Simulation summary

Cr(110) on Si-ended La2SiO5(010) (X1 oxyorthosilicate structure) by r²SCAN+rVV10 with HSE06 band edges (remark: the interface didn't stay intact) → electron barrier 2.19 eV
Ag2PdF6 in P42/mnm by r²SCAN shifted to the HSE06 gap → refractive index at 589 nm (across c) 4.05, refractive index at 589 nm (along c) 3.09